Simulation summary

compound  space group  case  functional  remark  result  measured
Ag5SbTe6  C2/m  -  HSE06  -  theoretical band-gap energy (incl. SOC) 0.00 eV  -
Tl₂ZnNiF₆  #123  -  r²SCAN+U  -  Tl 6s orbital occupancy per atom 1.9; centroid of the occupied Tl 6s PDOS (E_VBM = 0) -1.87 eV; Tl 6p orbital occupancy per atom 0.5; centroid of the occupied Tl 6p PDOS (E_VBM = 0) -3.67 eV; Zn 3d orbital occupancy per atom 10; centroid of the occupied Zn 3d PDOS (E_VBM = 0) -4.22 eV  -
Zr₃S₅Te  #157  -  r²SCAN+rVV10  -  formation enthalpy -1.73 eV per atom  -
tetragonal FeNi (001)/tetragonal Ba₂ZnN₂ (001)  -  -  r²SCAN+rVV10  -  shortest film–substrate distance 3.08 Å; interfacial dipole 2.79 eV  -
Ca₂PbI₆  #166  -  r²SCAN+rVV10  -  hole effective mass m_h* in the (001) plane 2.2 m_e; m_h* (∥ c) 5.5 m_e  -
RhPtAl₂  #65  -  HSE06  doubtful: it includes the strain energy of another functional's geometry  total-energy difference E − E_I4/mmm 17.26 meV/atom  -
Sc₆IrRuPt₄  #12  -  HISS  -  theoretical electronic band gap 0.00 eV  -
ZrPd₂O₆  #162  -  PBEsol  without LO-TO splitting  maximum zone-center phonon frequency (no LO-TO splitting) 717 cm-1  -
skutterudite CeOs₄P₁₂  -  -  PBE  -  theoretical electronic band gap 0.23 eV  optical gap 0.3 eV (filled skutterudite, optical)
Rb₂Pb₂PaS₆  #12  -  r²SCAN+rVV10  -  unscreened free-electron (Drude) plasma energy 1.80 eV; minimum unscreened ħω_p over polarizations 0.21 eV; lowest-energy plasmon 0.89 eV; transparency window width above the plasmon energy 0.00 eV; opaque-surface solar absorptance α_sol 79 %; T_vis of a 10 nm film 82 %  -
CaY₂OTe₃  #44  -  r²SCAN+rVV10  -  shear modulus 12 GPa; Young's modulus 34 GPa  -
Ba2OSe  Pmn21  F on O's site  r²SCAN+rVV10 with HSE06 band edges  further charges may be stable  donor level (+1/0) above E_v 2.88 eV; donor level (+1/0) below E_c 0.02 eV  -
Ag(IO₃)₂  #4  -  r2SCAN  -  E_hull 24 meV/atom; cohesive energy per atom 2.74 eV per atom; crystal density 5.34 g cm⁻³; formation enthalpy with spin-orbit coupling -0.230 eV per atom  -
MgTiIr₄Zn₂  #123  -  r2SCAN  -  3d-projected local density of states at the Fermi level per eV per titanium atom 0.36; 5d-projected local density of states at the Fermi level per eV per iridium atom 0.37; 3d-projected local density of states at the Fermi level per eV per zinc atom 0.018  -
AgMg(110) on GaN(10−10) (wurtzite structure)  -  -  r²SCAN+rVV10 with HSE06 band edges  -  n-type barrier height 1.38 eV  -
Cr2CoB2  Immm  -  r²SCAN+SOC  -  Cr orbital moment for magnetization along the a axis -0.003 Bohr magnetons  -